DFT results

Compound & Symmetry & Theory & Result \\
\hline
La10Y9S27 & C2/m & r²SCAN & average atomic basin volume of lanthanum from Bader analysis 21.1 Å3; average atomic basin volume of yttrium from Bader analysis 14.4 Å3; average atomic basin volume of sulfur from Bader analysis 28.3 Å3 \\
Li2SnS3 & C2/c & r²SCAN & average atomic basin volume of lithium from Bader analysis 3.8 Å3; average atomic basin volume of tin from Bader analysis 14.1 Å3; average atomic basin volume of sulfur from Bader analysis 29.3 Å3 \\
V$_{3}$P$_{6}$O$_{20}$ & C222$_{1}$, No. 20 & r²SCAN+U & average atomic basin volume of vanadium from Bader analysis 8.2 Å3; average atomic basin volume of phosphorus from Bader analysis 2.8 Å3; average atomic basin volume of oxygen from Bader analysis 16.6 Å3 \\
CrFe$_{2}$O$_{5}$ & Cmcm, No. 63 & r²SCAN+U & average atomic basin volume of iron from Bader analysis 7.9 Å3; average atomic basin volume of chromium from Bader analysis 7.1 Å3; average atomic basin volume of oxygen from Bader analysis 13.2 Å3 \\
Al$_{2}$Ni$_{9}$Sc & P4/mmm, No. 123 & r²SCAN & average atomic basin volume of scandium from Bader analysis 9.1 Å3; average atomic basin volume of nickel from Bader analysis 13.1 Å3; average atomic basin volume of aluminum from Bader analysis 5.1 Å3 \\
K4FeSe4 & P42/nmc & r²SCAN+rVV10 & average atomic basin volume of potassium from Bader analysis 22.7 Å3; average atomic basin volume of iron from Bader analysis 12.2 Å3; average atomic basin volume of selenium from Bader analysis 44.9 Å3 \\
C6H13Cl2NO5 & P21 & r²SCAN+rVV10 & average atomic basin volume of carbon from Bader analysis 6.5 Å3; average atomic basin volume of hydrogen from Bader analysis 4.1 Å3; average atomic basin volume of oxygen from Bader analysis 15.7 Å3; average atomic basin volume of nitrogen from Bader analysis 12.4 Å3; average atomic basin volume of chlorine from Bader analysis 29.9 Å3 \\
PbSr$_{4}$O$_{6}$ & R$\bar{3}$c, No. 167 & r²SCAN & average atomic basin volume of strontium from Bader analysis 17.1 Å3; average atomic basin volume of lead from Bader analysis 13.2 Å3; average atomic basin volume of oxygen from Bader analysis 15.8 Å3 \\
C13H15Fe2O6PS2 & P-1 & r²SCAN+rVV10 & average atomic basin volume of iron from Bader analysis 9.7 Å3; average atomic basin volume of hydrogen from Bader analysis 6.4 Å3; average atomic basin volume of carbon from Bader analysis 9.7 Å3; average atomic basin volume of phosphorus from Bader analysis 9.2 Å3; average atomic basin volume of oxygen from Bader analysis 19.6 Å3; average atomic basin volume of sulfur from Bader analysis 22.1 Å3 \\
C$_{28}$H$_{22}$CuN$_{4}$O$_{6}$ & P$\bar{1}$, No. 2 & r²SCAN+rVV10 & average atomic basin volume of nitrogen from Bader analysis 12.3 Å3; average atomic basin volume of hydrogen from Bader analysis 6.3 Å3; average atomic basin volume of copper from Bader analysis 10.0 Å3; average atomic basin volume of carbon from Bader analysis 9.9 Å3; average atomic basin volume of oxygen from Bader analysis 16.7 Å3 \\
NpAuNaSe$_{3}$ & Cmcm, No. 63 & r²SCAN+rVV10 & average atomic basin volume of sodium from Bader analysis 10.4 Å3; average atomic basin volume of gold from Bader analysis 23.4 Å3; average atomic basin volume of neptunium from Bader analysis 19.7 Å3; average atomic basin volume of selenium from Bader analysis 31.3 Å3 \\
CrCo5P & P4/mmm & r²SCAN & average atomic basin volume of chromium from Bader analysis 9.6 Å3; average atomic basin volume of cobalt from Bader analysis 11.0 Å3; average atomic basin volume of phosphorus from Bader analysis 12.4 Å3 \\
UNa$_{3}$Sb$_{3}$Se$_{8}$ & R$\bar{3}$m, No. 166 & r²SCAN+rVV10 & average atomic basin volume of sodium from Bader analysis 9.7 Å3; average atomic basin volume of uranium from Bader analysis 20.8 Å3; average atomic basin volume of antimony from Bader analysis 22.0 Å3; average atomic basin volume of selenium from Bader analysis 36.2 Å3 \\
Ni3AsS & Pmc21 & r²SCAN & average atomic basin volume of nickel from Bader analysis 11.2 Å3; average atomic basin volume of arsenic from Bader analysis 16.9 Å3; average atomic basin volume of sulfur from Bader analysis 18.4 Å3 \\
Ti2CrCoIr2Ga2 & P-4m2 & r²SCAN & average atomic basin volume of titanium from Bader analysis 9.2 Å3; average atomic basin volume of chromium from Bader analysis 11.8 Å3; average atomic basin volume of cobalt from Bader analysis 12.4 Å3; average atomic basin volume of iridium from Bader analysis 21.8 Å3; average atomic basin volume of gallium from Bader analysis 12.3 Å3 \\
Ta$_{2}$Hg$_{2}$O$_{7}$ pyrochlore & - & r²SCAN & average atomic basin volume of mercury from Bader analysis 18.5 Å3; average atomic basin volume of tantalum from Bader analysis 8.8 Å3; average atomic basin volume of oxygen from Bader analysis 12.8 Å3 \\